With r2SCAN with HSE06 band edges, we obtain for Sc on Mg's site in CsMgH3 in R-3m (site 6c at 0 0 0.38) an unpaired electron number in the q = +1 state of 0.00 and an unpaired electron number in the q = 0 state of 1. With HSE06 + SOC, we obtain for free holes in PbS₃ in #11 a S (300 K, doping 1e+18 cm⁻³) of 386 μV K⁻¹, a S (300 K, doping 1e+19 cm⁻³) of 198 μV K⁻¹, a S (300 K, doping 1e+20 cm⁻³) of 61 μV K⁻¹ and a S (300 K, doping 1e+21 cm⁻³) of 32 μV K⁻¹. With PBEsol with the coupling to phonons, we obtain for Li2Cu7Ga3 in I4/mmm a Sommerfeld constant γ of 10.65 mJ/(mol K²). With DFT (r2SCAN), we obtain for BaMg9Zn3 in C2/m a ρ × λ (worst axis) of 25.0 ×10⁻¹⁶ Ω m². Calculations on Al₂GaTe₃ in #12 with r2SCAN+rVV10 shifted to the HSE06 gap yield a principal index of refraction at λ = 589 nm with vibration direction 35° from c of 3.11, a nb(589 nm) of 3.13 and a refractive index at 589 nm for light polarized at 51° to a of 3.20. With hybrid DFT (HSE06), we obtain for KO3Br in P21/m a calculated Eg of 5.8 eV. Calculations on the (111) CoNbPtRu surface in #47 (top layer CoNbPtRu, then CoNbPtRu) with DFT (r2SCAN) yield a directionally averaged tensile surface stress of 2.3 N/m. With DFT (r2SCAN), we obtain for PtY₈ in #189 an Y 4d orbital occupancy per atom of 2.1, a centroid of the occupied Y 4d PDOS (EF = 0) of -0.98 eV, a Pt 5d orbital occupancy per atom of 9.0 and a centroid of the occupied Pt 5d PDOS (EF = 0) of -3.62 eV.